Computed values

compound  symmetry  theory  remark  result
Cu2Zn3  P-3m1  AM05  -  cell volume V 70.22 Å³; number of formula units Z 1
Ga2PAs  P3m1  GFN1-xTB (tight binding)  -  cell volume 278.4 Å³; number of atoms in the cell 12
Zr2CoNiPd2Ge3  Amm2  r2SCAN  -  volume of the conventional unit cell 279.0 Å³; number of formula units Z 2; volume per atom 15.50 Å³
epsilon-FeSi  P2_13  SevenNet-l3i5 (machine-learned potential)  -  unit-cell volume (Z = 4) 88.10 Å³
NbWAl10  R-3  PET-OMat-S (machine-learned potential)  -  cell volume (hexagonal axes) 571.1 Å³; number of atoms in the cell 36
Ag2CoScF7  Imma  r2SCAN+U  -  unit-cell volume (Z = 4) 616.0 Å³
CdTe  Pbca  r2SCAN+rVV10  -  conventional cell volume 561.4 Å³; number of atoms in the cell 16
Ca2Mn3O8  C2/m  r2SCAN  not the ground state  unit cell volume (Z = 2) 298.1 Å³
Y2ZnSi  C2/m  PBEsol  -  unit cell volume 168.7 Å³; number of atoms in the cell 8
Be4AlS5  I-4  r2SCAN  -  conventional cell volume 303.8 Å³; number of formula units Z 2
BeCH4Cl2  Ama2  r2SCAN+D3  -  cell volume 449.3 Å³; number of formula units Z 4
CaF2-type PtGa2  -  r2SCAN  -  cell volume (Z = 4) 208.9 Å³